{"compound": "NbV2B4", "space_group": "Immm", "method": "r2SCAN", "volume [Å³ per atom]": 9.1}
{"compound": "UCaNa4O6", "space_group": "Fdd2, no. 43", "method": "r2SCAN", "volume [Å³ per atom]": 13.4}
{"compound": "YScIn2N4", "space_group": "I4/mmm", "system": "at 4 GPa", "method": "HSE06", "volume [Å³ per atom]": 12.5}
{"compound": "Co2CrNb", "space_group": "P4/mmm, no. 123", "method": "r2SCAN", "volume [Å³ per atom]": 13.4}
{"compound": "Ti4OS8Cl6", "space_group": "C2/c, no. 15", "method": "r2SCAN+rVV10", "volume [Å³ per atom]": 23.3}
{"compound": "Nb2LiO5", "space_group": "P1, no. 1", "method": "r2SCAN", "volume [Å³ per atom]": 11.5}
{"compound": "RhCoTa", "space_group": "C2/m, no. 12", "system": "-1% biaxial strain in the (001) plane", "method": "PET-OMat-S (machine-learned potential)", "volume [Å³ per atom]": 13.9}
{"compound": "SnSeS", "space_group": "P-3m1", "system": "4 + 4 superlattice", "method": "HSE06+D3", "volume [Å³ per atom]": 25.0}